1. Ag6MnMg5 [Immm]: DFT-r2SCAN energy above hull 22 meV/atom, cohesive energy 2.58 eV/atom, states at Fermi level 0.30 per eV per atom, unenhanced Sommerfeld coefficient 8.5 mJ/(mol K²), density 6.41 g/cm³
2. Au5Mg [P-62m]: DFT-r2SCAN energy above hull 20 meV/atom, cohesive energy 3.40 eV/atom, states at Fermi level 0.26 per eV per atom, unenhanced Sommerfeld coefficient 3.72 mJ/(mol K²), density 16.01 g/cm³, formation energy with spin-orbit coupling -0.262 eV/atom
3. AgMg5Ca6 [Cmmm]: DFT-r2SCAN energy above hull 45 meV/atom, cohesive energy 2.09 eV/atom, states at Fermi level 0.70 per eV per atom, unenhanced Sommerfeld coefficient 19.8 mJ/(mol K²), density 2.15 g/cm³
4. In3Rh4La2 [Cmce]: DFT-r2SCAN energy above hull 0.0 meV/atom, cohesive energy 4.83 eV/atom, states at Fermi level 0.42 per eV per atom, unenhanced Sommerfeld coefficient 8.91 mJ/(mol K²), density 9.26 g/cm³
5. Ni5Sr2Si4 [C2/m]: DFT-r2SCAN energy above hull 13 meV/atom, cohesive energy 4.71 eV/atom, states at Fermi level 0.48 per eV per atom, unenhanced Sommerfeld coefficient 12.4 mJ/(mol K²), density 5.22 g/cm³
6. AlCo4 [I4/m]: DFT-r2SCAN energy above hull 91 meV/atom, cohesive energy 4.62 eV/atom, states at Fermi level 0.63 per eV per atom, unenhanced Sommerfeld coefficient 7.40 mJ/(mol K²), density 7.69 g/cm³
7. YTiGe [I4/mmm]: DFT-r2SCAN energy above hull 0.0 meV/atom, cohesive energy 5.04 eV/atom, states at Fermi level 0.45 per eV per atom, unenhanced Sommerfeld coefficient 3.15 mJ/(mol K²), density 5.47 g/cm³
8. MgSc3O [Cm]: DFT-r2SCAN energy above hull 86 meV/atom, cohesive energy 4.56 eV/atom, states at Fermi level 0.76 per eV per atom, unenhanced Sommerfeld coefficient 9.00 mJ/(mol K²), density 2.89 g/cm³
9. MoCrB3 [Cmcm]: DFT-r2SCAN energy above hull 63 meV/atom, cohesive energy 5.91 eV/atom, states at Fermi level 0.34 per eV per atom, unenhanced Sommerfeld coefficient 4.00 mJ/(mol K²), density 6.90 g/cm³
10. Al2Au4MgY [R-3m]: DFT-r2SCAN energy above hull 52 meV/atom, cohesive energy 3.97 eV/atom, states at Fermi level 0.36 per eV per atom, unenhanced Sommerfeld coefficient 6.80 mJ/(mol K²), density 10.73 g/cm³, formation energy with spin-orbit coupling -0.656 eV/atom
11. SnAl2Y2Si [Amm2]: DFT-r2SCAN energy above hull 49 meV/atom, cohesive energy 4.48 eV/atom, states at Fermi level 0.28 per eV per atom, unenhanced Sommerfeld coefficient 3.90 mJ/(mol K²), density 4.85 g/cm³, formation energy with spin-orbit coupling -0.591 eV/atom
12. Nd2CeLa3N6 [C2/m]: DFT-r2SCAN energy above hull 1 meV/atom, states at Fermi level 0.24 per eV per atom, unenhanced Sommerfeld coefficient 6.8 mJ/(mol K²), density 7.33 g/cm³
13. CuPt6Ti5 [Immm]: DFT-r2SCAN energy above hull 41 meV/atom, cohesive energy 6.02 eV/atom, states at Fermi level 0.55 per eV per atom, unenhanced Sommerfeld coefficient 15.6 mJ/(mol K²), density 13.58 g/cm³, formation energy with spin-orbit coupling -0.892 eV/atom
14. AlPdY6 [I4/mmm]: DFT-r2SCAN energy above hull 98 meV/atom, cohesive energy 4.32 eV/atom, states at Fermi level 0.73 per eV per atom, unenhanced Sommerfeld coefficient 13.76 mJ/(mol K²), density 4.88 g/cm³
15. CsAgAmTe3 [Cmcm]: r²SCAN+rVV10 energy above hull 40 meV/atom, cohesive energy 3.33 eV/atom, states at Fermi level 0.49 per eV per atom, unenhanced Sommerfeld coefficient 6.90 mJ/(mol K²), density 6.70 g/cm³, formation energy with spin-orbit coupling -1.009 eV/atom
16. Cu2RhZr3 [Cmmm]: DFT-r2SCAN energy above hull 57 meV/atom, cohesive energy 5.40 eV/atom, states at Fermi level 0.91 per eV per atom, unenhanced Sommerfeld coefficient 12.84 mJ/(mol K²), density 8.01 g/cm³
17. Bi6PdIr [R-3]: r²SCAN+rVV10 energy above hull 115 meV/atom, cohesive energy 3.41 eV/atom, states at Fermi level 0.51 per eV per atom, unenhanced Sommerfeld coefficient 9.52 mJ/(mol K²), density 11.76 g/cm³, formation energy with spin-orbit coupling 0.042 eV/atom
18. InCu3Se4 [I-42m]: DFT-r2SCAN energy above hull 2 meV/atom, cohesive energy 3.41 eV/atom, states at Fermi level 0.72 per eV per atom, unenhanced Sommerfeld coefficient 13.60 mJ/(mol K²), density 5.80 g/cm³
19. Pd6Fe2V [C2/m]: DFT-r2SCAN energy above hull 41 meV/atom, cohesive energy 4.48 eV/atom, states at Fermi level 0.74 per eV per atom, unenhanced Sommerfeld coefficient 15.84 mJ/(mol K²), density 10.33 g/cm³
20. Bi7SnIn12 [R-3]: r²SCAN+rVV10 energy above hull 70 meV/atom, cohesive energy 2.61 eV/atom, states at Fermi level 0.41 per eV per atom, unenhanced Sommerfeld coefficient 19.4 mJ/(mol K²), density 8.58 g/cm³, formation energy with spin-orbit coupling 0.030 eV/atom
21. SnInLa2 [Amm2]: DFT-r2SCAN energy above hull 9 meV/atom, cohesive energy 4.20 eV/atom, states at Fermi level 0.52 per eV per atom, unenhanced Sommerfeld coefficient 4.92 mJ/(mol K²), density 6.49 g/cm³, formation energy with spin-orbit coupling -0.823 eV/atom
22. Ba4GdPt3O12 [C2/m]: DFT-r2SCAN energy above hull 7 meV/atom, cohesive energy 5.26 eV/atom, states at Fermi level 0.38 per eV per atom, unenhanced Sommerfeld coefficient 18.0 mJ/(mol K²), density 8.07 g/cm³, formation energy with spin-orbit coupling -2.115 eV/atom
23. Pr2Y2BBr5 [C2/m]: r²SCAN+rVV10 energy above hull 14 meV/atom, states at Fermi level 0.34 per eV per atom, unenhanced Sommerfeld coefficient 8.1 mJ/(mol K²), density 4.95 g/cm³
24. Np2PaRb3Se6 [C2/m]: r²SCAN+rVV10 energy above hull 13 meV/atom, cohesive energy 4.66 eV/atom, states at Fermi level 0.45 per eV per atom, unenhanced Sommerfeld coefficient 12.7 mJ/(mol K²), density 6.29 g/cm³
25. Ni4LaSi4 [I4/m]: DFT-r2SCAN energy above hull 74 meV/atom, cohesive energy 5.16 eV/atom, states at Fermi level 0.40 per eV per atom, unenhanced Sommerfeld coefficient 8.46 mJ/(mol K²), density 6.08 g/cm³
26. Au4V [I4/m]: DFT-r2SCAN energy above hull 17 meV/atom, cohesive energy 3.76 eV/atom, states at Fermi level 0.41 per eV per atom, unenhanced Sommerfeld coefficient 4.90 mJ/(mol K²), density 16.35 g/cm³, formation energy with spin-orbit coupling -0.105 eV/atom
27. Mn2YSr2O7 [P21/m]: r²SCAN+U energy above hull 15 meV/atom, states at Fermi level 0.08 per eV per atom, unenhanced Sommerfeld coefficient 2.2 mJ/(mol K²), density 5.54 g/cm³
28. ZnIr2Y3 [P4/mmm]: DFT-r2SCAN energy above hull 54 meV/atom, cohesive energy 5.41 eV/atom, states at Fermi level 0.52 per eV per atom, unenhanced Sommerfeld coefficient 7.32 mJ/(mol K²), density 9.53 g/cm³, formation energy with spin-orbit coupling -0.716 eV/atom
29. ZrPd5Au2 [Pbam]: DFT-r2SCAN energy above hull 21 meV/atom, cohesive energy 4.61 eV/atom, states at Fermi level 0.29 per eV per atom, unenhanced Sommerfeld coefficient 5.52 mJ/(mol K²), density 13.09 g/cm³, formation energy with spin-orbit coupling -0.491 eV/atom
30. Mg2EuSi2 [I4/mmm]: DFT-r2SCAN energy above hull 6 meV/atom, cohesive energy 3.40 eV/atom, states at Fermi level 0.41 per eV per atom, unenhanced Sommerfeld coefficient 4.85 mJ/(mol K²), density 3.97 g/cm³
31. Zr3Ag2 [I4/mmm]: DFT-r2SCAN energy above hull 62 meV/atom, cohesive energy 4.61 eV/atom, states at Fermi level 0.68 per eV per atom, unenhanced Sommerfeld coefficient 8.05 mJ/(mol K²), density 7.83 g/cm³
32. CaAg2Al2 [P4/nmm]: DFT-r2SCAN energy above hull 53 meV/atom, cohesive energy 3.25 eV/atom, states at Fermi level 0.44 per eV per atom, unenhanced Sommerfeld coefficient 5.25 mJ/(mol K²), density 4.99 g/cm³